According to PBEsol, IrRuNb6 [Pm-3, no. 200] has a calculated band gap of 0.00 eV.